With r2SCAN+rVV10, we obtain for Cs2WCl6 (space group I4/mmm) a unit cell volume (Z = 2) of 529.0 Å³ and a volume per atom of 29.39 Å³. Calculations on Sr5Au2Bi (space group I4/mcm) with r2SCAN meta-GGA yield a unit cell volume of 1123 Å³ and a number of formula units Z of 4. With r2SCAN+D3(BJ), we obtain for SiSe2 (space group P-3m1) a unit cell volume of 64.47 Å³, a number of formula units Z of 1 and a volume per atom of 21.49 Å³. With r2SCAN meta-GGA, we obtain for Ir₂RhBa₄O₁₀ (space group Cmc2₁, orthorhombic) a unit cell volume (Z = 4) of 1013 Å³.